{"compound": "Br7 Cs3 Mo1", "space_group": "Cm, No. 8", "method": "r²SCAN+U+rVV10", "volume of the unit cell [Å³]": 853.2, "number of atoms in the cell": 22}
{"compound": "Mg1 Pb1 S2", "space_group": "Pmc21, No. 26", "method": "AM05", "volume of the unit cell [Å³]": 219.2, "number of formula units Z": 2}